Simulation summary

SevenNet-0 (machine-learned potential) run on InGaAlP3 (space group #156) finished: unit cell volume (Z = 1) = 135.6 Å³
Stillinger-Weber (force field) run on Cd4SSe2Te (space group I-42m) finished: unit-cell volume (16 atoms) = 454.4 Å³
PET-OMAD-S (machine-learned potential) run on HfZr2Li3 (space group #139) finished: unit cell volume (Z = 4) = 430.4 Å³
rVV10 run on Ta2Se (space group #129) finished: unit cell volume (Z = 2) = 118.6 Å³
PBEsol run on CuPt-ordered InP0.5As0.5 (space group #160) finished: conventional cell volume (hexagonal axes) = 321.5 Å³, number of atoms in the cell = 12
rev-vdW-DF2 run on 1T-PtSe2 finished: unit-cell volume = 61.74 Å³, number of atoms in the cell = 3, volume per atom = 20.58 Å³
PET-OMat-S (machine-learned potential) run on YTiO3 (space group #221) finished: unit cell volume = 59.07 Å³, number of formula units Z = 1, volume per atom = 11.81 Å³
r2SCAN+rVV10+SOC run on Hf2Ti2N (space group Cmmm) finished: unit-cell volume = 164.0 Å³, number of formula units Z = 2, volume per atom = 16.40 Å³